1. Ta3Ni2Si3 (Cmcm), no spin: DFT (PBE) ΔEf -0.66 eV/atom